Simulation summary

LaPtZn2Ga in Imm2 was studied in r2SCAN, where its modulus of rigidity (G) equals 22.4 GPa, its E equals 62.4 GPa, its transverse contraction ratio equals 0.39, its calculated density equals 9.07 g/cc, its hydrostatic bulk modulus equals 93.6 GPa and its universal anisotropy index A^U equals 2.1. Within r2SCAN, Cu2GaSeS2 in Cc, No. 9 is found to have a modulus of rigidity (G) of 28.7 GPa, an E of 77.0 GPa, a transverse contraction ratio of 0.34, a calculated density of 4.91 g/cc, a hydrostatic bulk modulus of 80.5 GPa and a universal anisotropy index A^U of 1.1.